Calculated properties

compound, space group, case, method, result
Fe8Ge2B3, Pmmn, -, r²SCAN, formation energy relative to the convex hull 35 meV atom⁻¹; cohesive energy (E_coh) 5.04 eV/atom; electronic density of states at the Fermi level N(EF) 0.46 per eV per atom; Sommerfeld constant without mass enhancement 14.0 mJ/(mol K²); ρ_calc 7.68 g cm⁻³
fergusonite neodymium niobate (NdNbO4), -, -, "r2SCAN, quasi-harmonic to first order, at constant pressure, with the electrons' part, if any", Cp(300 K) from r2SCAN 119.4 J/(mol K)
Ti2GaGe3, Amm2, "+2.4% (001) biaxial strain, out-of-plane dimension fixed", PBEsol+DMFT, electronic specific-heat coefficient γ 5.490 mJ/(mol K²)
BaPdSi3, I4mm, -, r²SCAN, constant-volume heat capacity at 50 K 31.5 J/(mol K); constant-volume heat capacity at 100 K 72.5 J/(mol K); constant-volume heat capacity at 200 K 106.0 J/(mol K); constant-volume heat capacity at 298 K 115.5 J/(mol K); constant-volume heat capacity at 600 K 122.5 J/(mol K); constant-volume heat capacity at 1000 K 124.0 J/(mol K)
ZrIn5, Cm, -, r²SCAN, formation energy relative to the convex hull 119 meV atom⁻¹; cohesive energy (E_coh) 3.07 eV/atom; electronic density of states at the Fermi level N(EF) 0.48 per eV per atom; Sommerfeld constant without mass enhancement 6.84 mJ/(mol K²); ρ_calc 7.62 g cm⁻³
Ba2MnScO6, Fm-3m, -, r2SCAN+U, formation energy relative to the convex hull 37 meV atom⁻¹; electronic density of states at the Fermi level N(EF) 0.40 per eV per atom; Sommerfeld constant without mass enhancement 9.3 mJ/(mol K²); ρ_calc 5.96 g cm⁻³
SrPd2Sb, Pnma, -, r²SCAN, formation energy relative to the convex hull 13 meV atom⁻¹; cohesive energy (E_coh) 3.97 eV/atom; electronic density of states at the Fermi level N(EF) 0.33 per eV per atom; Sommerfeld constant without mass enhancement 3.16 mJ/(mol K²); ρ_calc 7.77 g cm⁻³; heat of formation with spin-orbit effects included -0.833 eV/atom
Zr3Co2Ga3, P-62m, shear strain of +6.75% between the [1-100] and [0001] directions, PBEsol+DMFT, electronic specific-heat coefficient γ 12.888 mJ/(mol K²)